DFT results

r²SCAN run on Nb6AlSb (Pm-3), (201) surface finished: surface energy γ = 2.1 J/m²
r²SCAN run on zabuyelite (dilithium carbonate), (001) face finished: surface energy γ = 0.3 J/m²
r²SCAN run on BTaW (Cmcm), (130) face finished: surface energy γ = 4.0 J/m²
r²SCAN run on CoGdSi2 (Cmcm), (110) face, Gd-terminated, with Si beneath finished: surface energy γ = 1.6 J/m²
r2SCAN+rVV10 run on Li6SbH2I (Fm-3m), (110) surface finished: surface energy γ = 0.5 J/m²
r²SCAN run on FeNi2 (I41/amd), (114) face finished: surface energy γ = 2.4 J/m²
r²SCAN run on CuMg4Y (Cmmm), (100) face finished: surface energy γ = 1.0 J/m²
r²SCAN run on Tl3Au5S4 (R-3m), (10-11) surface finished: surface energy γ = 0.1 J/m²
r²SCAN run on CrTiV2 (Immm), (011) face finished: surface energy γ = 2.3 J/m²
r2SCAN+D4 run on C18F10S2 (P-1), (10-1) face finished: surface energy γ = 0.1 J/m²
DFT-LDA run on BiO6Pb2Ru (P21/c), (001) face, d_slab = 12.5 Å (remark: not the ground state; doubtful: it includes the strain energy of another functional's geometry) finished: surface energy γ = 1.0 J/m²
r2SCAN+rVV10 run on BiTe2 (C2/m), (010) face, BiTe2-terminated, with BiTe2 beneath finished: surface energy γ = 0.4 J/m²